Calculated properties

| formula | symmetry | case | functional | remark | result |
|---|---|---|---|---|---|
| SmPdSb | P6_3/mmc, #194 | - | r2SCAN | - | density of states at the Fermi energy 0.31 per eV per atom |
| Er2Si2O7 | P21/c | at 600 K | r2SCAN | - | κ_lat 3.1 W/(m K); κ_L (isotopically pure) 3.1 W/(m K); κ_L at 100 nm grain size 2.4 W/(m K); phonon thermal diffusivity 1.1 mm²/s; heat capacity at constant volume (C_v) 2.91 MJ/(m³ K); anharmonic phonon line width in % of frequency (heat-capacity-weighted average) 4.0 |
| ScZrFe | C2/m, #12 | - | r2SCAN | - | magnetic moment per atom 0.00 μ_B/atom |
| KLaP2S6 | P21/c | - | r2SCAN | - | density of states effective mass for electrons 9.3 mₑ; effective density of states at the conduction band edge at 300 K 7.1e+20 cm⁻³; CB1–CB2 separation 0.00 eV; effective mass of holes 4.0 mₑ; valence band DOS mass 7.4 mₑ; N_V (300 K) 5e+20 cm⁻³ |
| NaSr2BiO | P4/mmm, #123 | - | r2SCAN+rVV10 | - | number of 6s electrons per bismuth atom in filled states 1.8; centre of gravity of the occupied Bi 6s states with respect to the top of the valence band -9.94 eV; number of 6p electrons per bismuth atom in filled states 4.9; centre of gravity of the occupied Bi 6p states with respect to the top of the valence band -1.38 eV; number of 2p electrons per oxygen atom in filled states 5.4; centre of gravity of the occupied O 2p states with respect to the top of the valence band -2.98 eV |
| MnInGaO4 | Imma | at 300 K | r2SCAN+U | - | median phonon MFP for thermal transport 170 nm; v_median of heat-carrying phonons 3.3 km/s; τ_median of heat-conducting phonons 44 ps |
| La3AgO6 | P2/m, #10 | - | r2SCAN+rVV10 | doubtful: it includes the strain energy of another functional's geometry | formation energy per atom -2.98 eV atom⁻¹ |
| MgZn2S3(1 1 0) slab | Cmc2_1, #36 | - | r2SCAN+rVV10 | - | γ_surf 0.65 J m⁻² |